HSE06+BSE gives A-type Y2O3 (No. 164) (+5.4% shear strain between [0001] and [11-20]) a refractive index at 589 nm including excitonic effects of 2.167. In the lab, unstrained Y2O3 (Ia-3) shows a refractive index of 1.92 (at 589 nm).
r2SCAN+U gives monoclinic CuTi2O5 (No. 12) a magnetization M of 0.00 μ_B/atom.
r2SCAN meta-GGA predicts that cubic BaSi2 (No. 212) has a lowest zone-center optical phonon frequency (negative if imaginary) of 58.06 cm-1.
DFT (PBEsol) gives monoclinic CaAu2SiSTe3 (No. 8) (remark: doubtful) an average high-frequency dielectric constant of 12.34 and a n_avg (long-wavelength limit, mean over directions) of 3.513.
r2SCAN+rVV10 gives trigonal Pd3As2S8 (No. 164) a ΔE_hull of 91 meV/atom, a cohesive energy of 3.60 eV per atom and a volumetric mass density of 3.93 g cm⁻³.
r2SCAN meta-GGA gives orthorhombic Li3OsO4 (No. 65) a highest magnetic moment on any atom of 0.77 Bohr magnetons, a μ0M of 0.00 T, a magnitude of the spin polarisation of the Fermi-level density of states of 0.00 % and an energy advantage of parallel spin alignment over the best alternative arrangement of -13 meV per magnetic atom.
HSE06+SOC gives holes in beta-BaZn2P2 an absolute Seebeck coefficient S(T = 600 K) at doping level N = 1e+18 cm⁻³ of 474 μV K⁻¹, an absolute Seebeck coefficient S(T = 600 K) at doping level N = 1e+19 cm⁻³ of 317 μV K⁻¹, an absolute Seebeck coefficient S(T = 600 K) at doping level N = 1e+20 cm⁻³ of 160 μV K⁻¹ and an absolute Seebeck coefficient S(T = 600 K) at doping level N = 1e+21 cm⁻³ of 99 μV K⁻¹.
Boltzmann equation in r2SCAN, with Te's mass set to 32.1 gives sulvanite Cu3NbTe4 (temperature: 300, mass of: Te, mass: 32.1) an average lattice thermal conductivity at room temperature (BTE, r2SCAN) with the atomic mass of one element changed of 9.45 W/(m·K), a lattice thermal conductivity along the most conductive direction at room temperature (BTE, r2SCAN, atomic mass of one element changed) of 9.45 W/(m·K), a minimum over directions of the lattice thermal conductivity κl at room temperature from r2SCAN Boltzmann transport with mass substitution on one element of 9.45 W/(m·K), a r2SCAN-BTE phonon thermal conductivity anisotropy factor (highest/lowest direction) at room temperature after changing the atomic mass of one element of 1.00, an orientationally averaged lattice thermal conductivity κl at room temperature with monoisotopic elements and mass substitution on one species (Peierls–Boltzmann equation, r2SCAN) of 9.64 W/(m·K) and a mean relative phonon linewidth at room temperature (BTE, r2SCAN, one element's mass changed) of 1.80 %.
HSE06 hybrid DFT predicts that Si on Hf's site next to a vacancy of Zr in HfZrO4 (Pc) (an ordered alloy) (remark: Si_Hf–v_Zr(-4) may not be converged; Si_Hf–v_Zr can rearrange into a lower defect; some electrons of Si_Hf(-2) may be the host's own; v_Zr can rearrange into a lower defect) has an E_bind (n-type limit, EF = Ec, isolated defects minus complex) of 0.48 eV.
r2SCAN meta-GGA gives tetragonal SrCu2Al2 (No. 129) a ⟨q_Bader⟩(Sr) of 1.35 e, a ⟨q_Bader⟩(Cu) of -1.54 e and a ⟨q_Bader⟩(Al) of 0.86 e.
r2SCAN+SOC predicts that AgBi3S5 (C2/m) (remark: The undoped crystal's own electrons and holes change the coefficient by 10 μV/K or more up to 10¹⁹ per cm³ at 600 K and up to 10²⁰ at 900 K, and the second set's often at heavier doping and lower temperature too. Those values, of which some even have their sign reversed, hang on the gap, and on giving electrons and holes the same relaxation time. r2SCAN usually makes a gap too narrow) has an undoped Seebeck coefficient α at room temperature (scattering rate ∝ DOS) of -316 μV K⁻¹, an undoped Seebeck coefficient α at 600 K (scattering rate ∝ DOS) of -228 μV K⁻¹ and an undoped Seebeck coefficient α at 900 K (scattering rate ∝ DOS) of -191 μV K⁻¹.
r2SCAN+SOC gives delta-Y2S3 (No. 11) a spin-orbit-induced spin splitting in the valence band of 0.00 meV, a valence-band spin-splitting coefficient α of 0.00 eV Å, a spin-splitting energy ΔE (CB) of 0.00 meV and a conduction-band spin-splitting coefficient α of 0.00 eV Å.
r2SCAN meta-GGA gives tetragonal NiPtAg2 (No. 99) a ⟨q_Bader⟩(Ni) of 0.31 e, a ⟨q_Bader⟩(Pt) of -0.38 e and a ⟨q_Bader⟩(Ag) of 0.04 e.
r2SCAN+rVV10 predicts that C6H16In2N2Se5 (C2/c) has a NN N–H separation of 1.03 Å, a NN H–C separation of 1.09 Å, a closest Se–Se contact distance of 2.40 Å, a NN H–Se separation of 2.41 Å and a NN In–Se separation of 2.58 Å.
TASK predicts that Ba3SrPd4Te4 (C2) has a calculated VBM–CBM gap of 0.77 eV.
phonons at Γ and the response to a field (r2SCAN+U) gives Ca4Ag2O7 (P21/c) a low-frequency dielectric constant used as input to AMSET of 17.5 and an effective energy of the polar optical phonons of 45 meV.
r2SCAN meta-GGA predicts that rhombohedral Ba2AuScO6 (No. 166) has an electron effective mass of 31.00 mₑ.
r2SCAN meta-GGA gives tetragonal ScNi2P2 (No. 139) a bulk modulus B0 of 170 GPa.
HSE06 hybrid DFT predicts that tetragonal MgMnSe2 (No. 115) has a calculated VBM–CBM gap of 3.51 eV.
r2SCAN meta-GGA predicts that tetragonal CaIr2Al2 (No. 129) has an electronic DOS at the Fermi energy of 0.32 per eV per atom.
PET-OMat-S (machine-learned potential) gives Sr3CaSb8 (Cm) an enthalpy of formation of -0.65 eV per atom.
r2SCAN+rVV10 predicts that C28H18N6O10Zn2 (P-1) has a bulk modulus B0 of 26 GPa.
rMS-RPBEl gives tetragonal SrSi6 (No. 123) a near-Fermi-level density of states (DOS, window half-width ≈ 0.2 eV) of 0.549 states/eV per atom.
r2SCAN meta-GGA gives trigonal AgCrIrO6 (No. 163) an Ag 4d orbital occupancy per atom of 9.5, a barycentre of the filled part of the Ag 4d band referenced to the Fermi energy of -2.88 eV, a Cr 3d orbital occupancy per atom of 4.0, a barycentre of the filled part of the Cr 3d band referenced to the Fermi energy of -3.33 eV, an Ir 5d orbital occupancy per atom of 6.2 and a barycentre of the filled part of the Ir 5d band referenced to the Fermi energy of -5.00 eV.
r2SCAN meta-GGA predicts that tetragonal Ag2UF8 (No. 139) (remark: doubtful) has a direction-averaged hole mass mh (harmonic mean) of 4.855 mₑ.
r2SCAN meta-GGA gives orthorhombic GaNbO4 (No. 30) a c-axis hole effective mass of 1.0 mₑ, an a-axis hole effective mass of 5.2 mₑ and a hole effective mass along the b axis of 9.5 mₑ.
r2SCAN meta-GGA gives the 155Gd Mössbauer effect in monoclinic Gd4VO4Se4 (No. 12) a mean isomer shift δ with respect to a source in SmPd3 of 0.54 mm/s.
r2SCAN meta-GGA gives cubic MgSnF6 (No. 225) a bulk modulus B0 of 82 GPa.
HSE06 hybrid DFT gives rhombohedral Na2MgNb4O8 (No. 166) a calculated smallest direct band-gap energy Eg,dir of 2.50 eV, a volumetric mass density of 5.58 g cm⁻³ and a decomposition energy (negative if stable) of 36 meV/atom.
r2SCAN meta-GGA predicts that LiEu4B3N6 (Im-3m) has an abs. cross section per particle volume (small sphere in water, 400–700 nm) of 9.2 μm²/μm³ and an abs. cross section per particle volume (small sphere in water, 700–1350 nm) of 11 μm²/μm³.
HSE06 hybrid DFT predicts that orthorhombic Ta2Ni2GeSi (No. 26) has an enthalpy of formation of -0.64 eV per atom.
r2SCAN meta-GGA predicts that tetragonal Ti3NbC3N (No. 123) has an enthalpy of formation of -1.16 eV per atom.